crystal; symmetry; experiment; method; remark; Cr spin moment [μ_B]
chromium gallium carbide (Cr₂GaC); P6₃/mmc, No. 194; -; r²SCAN; -; 1.85
magnesium chromite (MgCr₂O₄); Cmcm, No. 63; MgCr2O4 (phase not stated): ordered moment 2.63 μB (for Cr, 4.2 K); HSE06+D3; -; 2.38
perovskite samarium chromite; -; -; B3LYP; 4f moments left out; 2.41
chromium(II) orthosilicate (Cr₂SiO₄); Fddd, No. 70; -; HSE06+D3; D3 may have made this false; 2.99